{"compound": "Ba2InPO6", "space_group": "No. 225", "method": "DFT (PBEsol)", "volume of the unit cell [Å³]": 488.4, "number of formula units Z": 4}
{"compound": "Tl2MnSnTe4", "space_group": "No. 121", "method": "HSE06 hybrid DFT", "volume of the conventional unit cell [Å³]": 533.9, "number of formula units Z": 2}
{"compound": "TlNdSe2", "space_group": "R-3m", "method": "r2SCAN+rVV10", "volume of the conventional unit cell (hexagonal axes, Z = 3) [Å³]": 365.9}
{"compound": "Ag5Au3Si2", "space_group": "No. 74", "method": "r2SCAN meta-GGA", "unit cell volume (160 atoms) [Å³]": 2877}
{"compound": "MoGeBi", "space_group": "No. 139", "method": "r2SCAN+rVV10", "unit cell volume [Å³]": 272.4, "number of formula units Z": 4}
{"compound": "LiAlTe2", "space_group": "No. 160", "method": "PBE+D3(BJ)", "unit cell volume (hexagonal axes, 12 atoms) [Å³]": 341.3, "volume per atom [Å³]": 28.44}
{"compound": "Rb2BrF", "space_group": "No. 123", "method": "PET-OMAD-S (machine-learned potential)", "volume of the conventional unit cell [Å³]": 133.2, "number of formula units Z": 1}
{"compound": "YTl2BiSe2S2", "space_group": "No. 10", "method": "LAK", "cell volume V (Z = 1) [Å³]": 240.5}